DFT results

Q: What does DFT (PBEsol) give for monoclinic Hf$_6$TaNbAl$_4$ [C2/m, monoclinic]?
A: The unit cell volume is 446.6 Å³ and the number of formula units Z is 2.

Q: What does r2SCAN+rVV10 give for monoclinic Ni$_3$RuSb$_3$ [Cc, monoclinic]?
A: The unit cell volume (56 atoms) is 905.5 Å³.

Q: What does r2SCAN meta-GGA give for tetragonal Na$_2$GaBO$_4$ [I$\bar{4}$, tetragonal]?
A: The unit cell volume (Z = 2) is 169.5 Å³ and the volume per atom is 10.59 Å³.

Q: What does r2SCAN meta-GGA give for CdO [Fm-3m]?
A: The unit cell volume is 105.5 Å³ and the number of atoms in the cell is 8.

Task: estimate the MACE-MPA-0 (machine-learned potential) result for monoclinic Y$_2$Ni$_2$CGe$_2$ [C2/m, monoclinic].
Answer: unit cell volume (14 atoms) 228.6 Å³

Task: estimate the r2SCAN meta-GGA result for hexagonal AcInSi [P$\bar{6}$m2, hexagonal].
Answer: unit cell volume 83.10 Å³, number of atoms in the cell 3 and volume per atom 27.70 Å³

Q: What does r2SCAN meta-GGA give for hexagonal ScF$_3$ (scandium trifluoride) [P6$_3$22, hexagonal]?
A: The unit cell volume (Z = 2) is 109.0 Å³.

Q: What does DFT (PBEsol) give for orthorhombic CaYLuO$_4$ [Cmc2$_1$, orthorhombic]?
A: The unit cell volume (Z = 4) is 378.7 Å³.

Task: estimate the MACE-MPA-0 (machine-learned potential) result for rhombohedral CdHg$_4$SeTe$_4$ [R$\bar{3}$m, rhombohedral].
Answer: unit cell volume (hexagonal axes) 854.0 Å³ and number of atoms in the cell 30

Q: What does SevenNet-0 (machine-learned potential) give for scheelite-type barium tungstate?
A: The unit cell volume (24 atoms) is 423.5 Å³.

Task: estimate the GFN1-xTB (tight binding) result for trigonal HfSi$_7$C$_8$ [P3m1, trigonal].
Answer: unit cell volume 190.3 Å³, number of formula units Z 1 and volume per atom 11.89 Å³

Q: What does DFT-LDA give for tetragonal NbMoIr$_2$Al$_4$ [P$\bar{4}$m2, tetragonal]?
A: The unit cell volume (Z = 1) is 117.7 Å³.

Task: estimate the r2SCAN meta-GGA result for Hf6GeAs2 [P3].
Answer: unit cell volume 343.4 Å³, number of atoms in the cell 18 and volume per atom 19.08 Å³

Task: estimate the r2SCAN meta-GGA result for Co3AgC [Pm-3m] (remark: doubtful).
Answer: unit cell volume (Z = 1) 56.56 Å³ and volume per atom 11.31 Å³

Q: What does MS0 give for orthorhombic Mg$_3$OSe$_2$ [Immm, orthorhombic]?
A: The unit cell volume is 199.6 Å³ and the number of atoms in the cell is 12.

Task: estimate the PET-MAD-S 1.6 (machine-learned potential) result for monoclinic CdPb$_3$Sn$_2$S$_6$ [Pm, monoclinic].
Answer: unit cell volume 305.7 Å³, number of atoms in the cell 12 and volume per atom 25.48 Å³

Task: estimate the r2SCAN meta-GGA result for orthorhombic TiMo$_3$ [Immm, orthorhombic].
Answer: unit cell volume 124.9 Å³ and number of formula units Z 2

Task: estimate the HSE06 hybrid DFT result for monoclinic Ag$_2$In$_2$SeTe$_3$ [C2, monoclinic].
Answer: unit cell volume 522.4 Å³, number of formula units Z 2 and volume per atom 32.65 Å³

Q: What does HSE06 hybrid DFT give for rhombohedral CuGeAsSe [R3m, rhombohedral]?
A: The unit cell volume (hexagonal axes) is 263.2 Å³ and the number of atoms in the cell is 12.

Q: What does rigid-ion Morse (force field) give for BaO [F-43m]?
A: The unit cell volume is 228.8 Å³ and the number of formula units Z is 4.

Q: What does AM05 give for trigonal SrCuO$_6$I [P312, trigonal] (remark: doubtful)?
A: The unit cell volume (9 atoms) is 126.0 Å³.

Q: What does HSE06 hybrid DFT give for triclinic Cu$_3$Nb$_2$O$_8$ [P$\bar{1}$, triclinic] (remark: not the ground state)?
A: The unit cell volume is 151.1 Å³ and the number of atoms in the cell is 13.

Task: estimate the DFT (PBEsol) result for orthorhombic CaSnO$_3$ (calcium tin oxide) [Cmcm, orthorhombic].
Answer: unit cell volume (Z = 4) 242.8 Å³ and volume per atom 12.14 Å³

Task: estimate the r2SCAN+SOC result for Sn3PbS4 [Pm-3m].
Answer: unit cell volume (Z = 1) 198.9 Å³ and volume per atom 24.86 Å³